r2SCAN with HSE06 band edges predicts that a Cu antisite on the Cd site (Cu_Cd) in wurtzite-stannite copper cadmium tin sulfide (defect formation energy minimized over growth conditions) has a formation energy at the VBM for charge state 0 of 0.82 eV and a formation energy at the VBM for charge state -1 of 0.93 eV. r2SCAN+rVV10 with HSE06 band edges predicts that a Ni atom occupying a Mo lattice site (Ni_Mo) in ordered MoSe0.5S1.5 (space group P3m1) (Wyckoff 1b, x = 1/3, y = 2/3, z = 0.49, at the chemical potential limit most favourable to the defect) has a formation energy at the VBM for charge state +2 of 3.19 eV, a formation energy at the VBM for charge state +1 of 2.68 eV, a formation energy at the VBM for charge state 0 of 2.84 eV, a formation energy at the VBM for charge state -1 of 3.56 eV and a formation energy at the VBM for charge state -2 of 4.74 eV. r2SCAN with HSE06 band edges predicts that a missing O atom (V_O) in Ta3O6N (space group Cm) (2a site at x = 0.97, y = 0, z = 0.57, growth conditions giving the lowest defect formation energy) (remark: further charges may be stable; By its imaginary polar vibration the perfect crystal would distort at 0 K, and these numbers are for the undistorted form) has a formation energy at the VBM for charge state +2 of -4.19 eV, a formation energy at the VBM for charge state +1 of -0.88 eV and a formation energy at the VBM for charge state 0 of 2.44 eV. r2SCAN with HSE06 band edges predicts that Sn vacancy in Ba3Sn2O7 (space group I4/mmm) (in the growth that favours it most) has a formation energy at the VBM for charge state +4 of 2.68 eV, a formation energy at the VBM for charge state +3 of 2.91 eV, a formation energy at the VBM for charge state +2 of 3.77 eV, a formation energy at the VBM for charge state +1 of 4.73 eV, a formation energy at the VBM for charge state 0 of 5.91 eV and a formation energy at the VBM for charge state -1 of 7.44 eV. r2SCAN with HSE06 band edges predicts that a F atom occupying a S lattice site (F_S) in Bi3In5S12 (space group C2/m) (most favourable growth environment for this defect, position 4i, (x, y, z) = (0.19, 0, 0.35)) has a formation energy at the VBM for charge state +1 of -1.20 eV and a formation energy at the VBM for charge state 0 of 0.88 eV. r2SCAN with HSE06 band edges gives an Al atom occupying a Mg lattice site (Al_Mg) in schafarzikite-type MgSb2O4 (defect formation energy minimized over growth conditions) a formation energy at the VBM for charge state +1 of -1.81 eV and a formation energy at the VBM for charge state 0 of 1.47 eV. r2SCAN with HSE06 band edges predicts that an O self-interstitial (O_i) in silver metasilicate (space group P212121) (Δμ from equilibrium with the host's decomposition products) has a formation energy at the VBM for charge state -2 of 5.14 eV. r2SCAN with HSE06 band edges predicts that a missing O atom (V_O) in Nb2P4O15 (space group P21) (2a site at x = 0.48, y = 0.77, z = 0.72, growth conditions giving the lowest defect formation energy) (remark: further charges may be stable) has a formation energy at the VBM for charge state +2 of -5.55 eV, a formation energy at the VBM for charge state +1 of -2.40 eV and a formation energy at the VBM for charge state 0 of 1.81 eV. r2SCAN with HSE06 band edges predicts that a missing Sr atom (V_Sr) in SrCa5O6 (space group C2/m) (defect formation energy minimized over growth conditions) has a formation energy at the VBM for charge state +2 of 3.64 eV, a formation energy at the VBM for charge state +1 of 3.73 eV, a formation energy at the VBM for charge state -1 of 4.12 eV and a formation energy at the VBM for charge state -2 of 5.50 eV. r2SCAN with HSE06 band edges predicts that Ge on In's site in In2Ge2O7 (space group Fd-3m) (in the growth that favours it most) (remark: further charges may be stable) has a formation energy at the VBM for charge state +1 of -1.17 eV and a formation energy at the VBM for charge state -1 of 4.81 eV. r2SCAN with HSE06 band edges predicts that K on Ba's site in witherite (BaCO3) (space group Pnma) (in the growth that favours it most) (remark: further charges may be stable) has a formation energy at the VBM for charge state 0 of 0.79 eV and a formation energy at the VBM for charge state -1 of 2.39 eV. r2SCAN with HSE06 band edges predicts that a Li atom occupying a Cd lattice site (Li_Cd) in tricadmium silicate (space group P4/nmm) (Wyckoff 4d, x = 0, y = 0, z = 0, most favourable chemical potentials for this defect) (remark: further charges may be stable) has a formation energy at the VBM for charge state +1 of 2.24 eV, a formation energy at the VBM for charge state 0 of 1.80 eV and a formation energy at the VBM for charge state -1 of 2.77 eV. r2SCAN+rVV10 with HSE06 band edges predicts that a Pm atom occupying a Sn lattice site (Pm_Sn) in Bi3InSn2Se8 (space group C2/m) (defect formation energy minimized over growth conditions) has a formation energy at the VBM for charge state +1 of -0.08 eV, a formation energy at the VBM for charge state 0 of 0.57 eV and a formation energy at the VBM for charge state -1 of 1.94 eV. r2SCAN with HSE06 band edges gives a Li atom occupying a Sr lattice site (Li_Sr) in Ba3Sr4O7 (space group Immm) (most favourable growth environment for this defect, position 4i, (x, y, z) = (0, 0, 0.29)) (remark: further charges may be stable) a formation energy at the VBM for charge state -1 of 2.03 eV. r2SCAN with HSE06 band edges predicts that a N atom occupying an O lattice site (N_O) in stetindite (cerium(IV) silicate) (defect formation energy minimized over growth conditions) has a formation energy at the VBM for charge state +1 of 2.14 eV, a formation energy at the VBM for charge state 0 of 3.58 eV and a formation energy at the VBM for charge state -1 of 5.58 eV. r2SCAN with HSE06 band edges predicts that a Cs self-interstitial (Cs_i) in fluoroperovskite cesium calcium fluoride (defect formation energy minimized over growth conditions) (remark: further charges may be stable) has a formation energy at the VBM for charge state +1 of -2.83 eV and a formation energy at the VBM for charge state -1 of 15.11 eV. r2SCAN with HSE06 band edges predicts that P on S's site in Ga3Al2P3S3 (space group Pmm2) (site 2h at 0.5 0.34 0.73, in the growth that favours it most) (remark: further charges may be stable) has a formation energy at the VBM for charge state +1 of 1.43 eV, a formation energy at the VBM for charge state 0 of 1.08 eV and a formation energy at the VBM for charge state -1 of 2.04 eV. r2SCAN+rVV10 with HSE06 band edges predicts that a missing Te atom (V_Te) in Au3NbTe4 (space group P-43m) (defect formation energy minimized over growth conditions) has a formation energy at the VBM for charge state +2 of 2.94 eV, a formation energy at the VBM for charge state +1 of 2.52 eV, a formation energy at the VBM for charge state 0 of 2.15 eV, a formation energy at the VBM for charge state -1 of 3.07 eV, a formation energy at the VBM for charge state -2 of 4.31 eV and a formation energy at the VBM for charge state -3 of 6.24 eV. r2SCAN+rVV10 with HSE06 band edges predicts that Te vacancy in Sb2TeS2 (space group R3m) (in the growth that favours it most) (remark: further charges may be stable) has a formation energy at the VBM for charge state +2 of -0.64 eV, a formation energy at the VBM for charge state +1 of 0.24 eV and a formation energy at the VBM for charge state 0 of 0.76 eV. r2SCAN with HSE06 band edges predicts that a missing Si atom (V_Si) in Ba2Si5N8 (space group Pmn21) (2a site at x = 0, y = 0.6, z = 0.47, growth conditions giving the lowest defect formation energy) (remark: further charges may be stable) has a formation energy at the VBM for charge state +2 of 5.71 eV, a formation energy at the VBM for charge state +1 of 6.49 eV, a formation energy at the VBM for charge state 0 of 7.66 eV, a formation energy at the VBM for charge state -1 of 8.78 eV, a formation energy at the VBM for charge state -2 of 10.82 eV and a formation energy at the VBM for charge state -3 of 12.86 eV. r2SCAN+rVV10 with HSE06 band edges gives an Al atom occupying a Mg lattice site (Al_Mg) in ordered Mg0.8Zn0.2Se (space group R3m) (3a site at x = 0, y = 0, z = 0.4, growth conditions giving the lowest defect formation energy) a formation energy at the VBM for charge state +1 of -2.01 eV, a formation energy at the VBM for charge state 0 of 0.98 eV and a formation energy at the VBM for charge state -1 of 4.67 eV. r2SCAN+rVV10 with HSE06 band edges gives Se on Br's site in CsCdBr3 (space group P63/mmc) (in the growth that favours it most) a formation energy at the VBM for charge state +3 of -0.66 eV, a formation energy at the VBM for charge state +2 of -0.05 eV, a formation energy at the VBM for charge state +1 of 0.09 eV, a formation energy at the VBM for charge state 0 of 1.40 eV and a formation energy at the VBM for charge state -1 of 3.10 eV. r2SCAN with HSE06 band edges predicts that Cl on O's site in BaTi2O5 (space group Pnma) (site 4c at 0.1 0.25 0.92, in the growth that favours it most) (remark: further charges may be stable) has a formation energy at the VBM for charge state +1 of -2.31 eV. r2SCAN with HSE06 band edges predicts that Ta on Mg's site in corundum-type Mg4Ta2O9 (space group P-3c1) (site 4d at 1/3 2/3 0.31, in the growth that favours it most) has a formation energy at the VBM for charge state +3 of -10.71 eV, a formation energy at the VBM for charge state +2 of -6.62 eV, a formation energy at the VBM for charge state +1 of -2.42 eV, a formation energy at the VBM for charge state 0 of 2.53 eV, a formation energy at the VBM for charge state -1 of 7.62 eV and a formation energy at the VBM for charge state -2 of 13.38 eV.